Computed values

## AgAuBaTe2 (Cmme)
DFT (PBEsol) results
cell volume V (Z = 4): 575.4 Å³
volume per atom: 28.77 Å³

## D019 Fe3Ga (P6_3/mmc)
CHGNet 0.3.0 (machine-learned potential) results
unit-cell volume: 96.65 Å³
number of atoms in the cell: 8

## SrCrF4 (I4/mcm)
r2SCAN+U results
volume of the unit cell (24 atoms): 351.8 Å³

## AsFeInN (R3m)
DFT (PBEsol) results
cell volume V (hexagonal axes, 24 atoms): 382.5 Å³

## AgSe2Sn2Te (I4/mmm)
DFT (r2SCAN) results
cell volume (12 atoms): 316.2 Å³
volume per atom: 26.35 Å³

## BMg2NiO5 (Pbam)
r2SCAN+U results
unit cell volume: 329.8 Å³
number of atoms in the cell: 36

## Hf5P4 (I4/m)
DFT (PBEsol) results
conventional cell volume (Z = 2): 367.6 Å³

## Al3O6Y (R-3)
MS-B86bl results
volume of the conventional unit cell (hexagonal axes, 30 atoms): 321.6 Å³
volume per atom: 10.72 Å³